monoclinic Sr₂Ti₃O₈ (C2/m)
functional: DFT-HSE06
unit cell volume: 344.0 Å³
number of formula units Z: 2

BiAsO4 (I41/a)
functional: DFT-HSE06
unit cell volume (Z = 4): 303.0 Å³
volume per atom: 12.62 Å³